DFT results

According to r2SCAN shifted to the HSE06 gap, scheelite-type lanthanum orthoarsenate has a photon energy hν at the 1 per micron onset of direct absorption of 6.32 eV, a computed E_onset − E_g of 0.04 eV, a photon energy hν at the 10 per micron onset of direct absorption of 6.87 eV, an absorption coefficient at 589 nm from direct transitions of 0.00 per μm and a limiting efficiency of a 0.5-micrometre-thick solar cell based on the direct absorption spectrum of 0.0 %.
According to r2SCAN shifted to the HSE06 gap, magnesium hexafluorostannate (MgSnF6) (R-3) has a photon energy hν at the 1 per micron onset of direct absorption of 8.08 eV, a computed E_onset − E_g of 0.28 eV, a photon energy hν at the 10 per micron onset of direct absorption of 8.37 eV, an absorption coefficient at 589 nm from direct transitions of 0.00 per μm and a limiting efficiency of a 0.5-micrometre-thick solar cell based on the direct absorption spectrum of 0.0 %.